DFT results

With DFT-PBEsol, we obtain for Hf$_{2}$TaNbSiGe [C2/c] (remark: doubtful: it relaxed to a cell whose proportions differ from the given one's by over 8%) a conventional cell volume of 422.8 Å³ and a number of atoms in the cell of 24.